{"compound": "AuBC4N4", "space_group": "P-43m, cubic", "method": "HSE", "cell volume V (10 atoms) [Å³]": 186.3}
{"compound": "LaAg2AlS4", "space_group": "I-42m", "method": "r²SCAN", "cell volume V [Å³]": 345.3, "number of atoms in the cell": 16, "volume per atom [Å³]": 21.58}